- C1 N2 Ti3 (Immm): SCAN (remark: doubtful: it includes the strain energy of another functional's geometry) energy of formation -1.7 eV/atom
- intermetallic PdAgAu4 (C2/m): DFT (r2SCAN) energy of formation -0.1 eV/atom